First-principles data

With r²SCAN, we obtain for CaSnGeO5 (C2/c) a unit cell volume of 411.5 Å³ and a number of formula units Z of 4. With TPSS, we obtain for CaZn3O4 (I-42m) a unit cell volume of 212.9 Å³ and a number of atoms in the cell of 16. Calculations on TiCl2F (Immm) with r2SCAN+U+rVV10 yield a cell volume (Z = 2) of 162.1 Å³ and a volume per atom of 20.26 Å³. Calculations on BeZnSi2As4 (P1) with HSE yield a cell volume V of 484.1 Å³ and a number of atoms in the cell of 24. Calculations on the Cs-K-Ga-Pb compound CsKGa2Pb2 (P4mm) with PET-OMat-S (machine-learned potential) yield a conventional cell volume of 218.0 Å³ and a number of formula units Z of 1. With GGA-PBEsol, we obtain for the Cu-In-Sn compound CuInSn (Cm) a unit cell volume of 124.4 Å³ and a number of atoms in the cell of 6. With r2SCAN-L, we obtain for Mg2As2O7 (P-1) a unit-cell volume (22 atoms) of 261.7 Å³ and a volume per atom of 11.89 Å³. With GGA-PBEsol, we obtain for w-BN (P6_3mc) a volume of the unit cell (Z = 2) of 23.48 Å³. With PET-OMat-S (machine-learned potential), we obtain for Au6In3Sb2 (P21/c) a unit cell volume of 498.4 Å³ and a number of formula units Z of 2. With HSE, we obtain for Mg2PbSnSe4 (P2/m) a cell volume of 195.9 Å³, a number of atoms in the cell of 8 and a volume per atom of 24.49 Å³. With r2SCAN+rVV10, we obtain for RbErS2 (rubidium erbium sulfide) (R-3m) a unit cell volume (hexagonal axes, 12 atoms) of 315.7 Å³. With LDA, we obtain for CaZn2AlSi (calcium zinc aluminum silicide) (Imm2) a cell volume V of 170.2 Å³ and a number of atoms in the cell of 10. Calculations on MgZn3Te4 (P-4m2) with GGA-PBEsol yield a unit cell volume of 233.7 Å³, a number of formula units Z of 1 and a volume per atom of 29.21 Å³. Calculations on the Ir-Rh-Ga compound IrRh2Ga3 (P4/mmm) with r²SCAN yield a volume of the unit cell (Z = 1) of 81.85 Å³. Calculations on Na2CuAsS4 (Pc) with r2SCAN+rVV10 yield a unit cell volume (16 atoms) of 345.3 Å³ and a volume per atom of 21.58 Å³. With GGA-PBEsol, we obtain for Ge2SiN4 (I-42d) a unit cell volume (28 atoms) of 299.6 Å³ and a volume per atom of 10.70 Å³. Calculations on LiAsTe2 (R-3m) with r²SCAN yield a unit cell volume (hexagonal axes, Z = 3) of 309.2 Å³ and a volume per atom of 25.77 Å³. Calculations on Au2ZnSiSe4 (I-4) with PBEsol+D3(BJ) yield a unit cell volume (Z = 2) of 363.3 Å³. Calculations on LiCl (lithium chloride) (I4/mmm) with r2SCAN+D3(BJ) yield a cell volume V of 154.3 Å³ and a number of formula units Z of 4. Calculations on AgCu2SbTe4 (I-42m) with r²SCAN yield a volume of the unit cell of 472.8 Å³ and a number of formula units Z of 2. Calculations on RbLuTe2 (rubidium lutetium telluride) (P6_3/mmc) with r²SCAN yield a unit cell volume (Z = 2) of 292.6 Å³ and a volume per atom of 36.58 Å³. With PET-OMAD-S+D3(BJ) (machine-learned potential), we obtain for Al2PSb (Pmn2_1) a conventional cell volume of 188.9 Å³ and a number of formula units Z of 2. Calculations on SrAlGaGe2 (strontium aluminum gallium germanide) (I-4m2) with GGA-PBEsol yield a cell volume of 215.0 Å³ and a number of atoms in the cell of 10. Calculations on BaSc2O2 (barium scandium oxide) (I4/mmm) with r²SCAN yield a cell volume of 245.6 Å³ and a number of atoms in the cell of 10. Calculations on Ta2O5 (tantalum oxide) (Pmmn) with SevenNet-l3i5+D3(BJ) (machine-learned potential) yield a unit cell volume (14 atoms) of 196.3 Å³. Calculations on MgPb2SnS4 (magnesium lead tin sulfide) (P2/m) with r²SCAN yield a unit cell volume (8 atoms) of 191.0 Å³. With r²SCAN, we obtain for Li3Mn2NiAs3 (P4/nmm) a volume of the unit cell (18 atoms) of 297.0 Å³ and a volume per atom of 16.50 Å³. Calculations on AgCuPbSiTe4 (I-4) with r2SCAN+rVV10 yield a unit cell volume (Z = 2) of 493.7 Å³. Calculations on In2SeS (R3m) with MACE-MPA-0 (machine-learned potential) yield a volume of the unit cell (hexagonal axes, 12 atoms) of 313.3 Å³ and a volume per atom of 26.11 Å³. Calculations on Ca3Y2As3 (calcium yttrium arsenide) (P6_3/mcm) with r²SCAN yield a volume of the conventional unit cell (16 atoms) of 407.2 Å³. Calculations on In2GaP2As (Cm) with GGA-PBEsol yield a conventional cell volume (Z = 2) of 292.4 Å³. With PBE0, we obtain for AlVTe2O8 (P2_1/c) a volume of the unit cell (48 atoms) of 649.4 Å³ and a volume per atom of 13.53 Å³.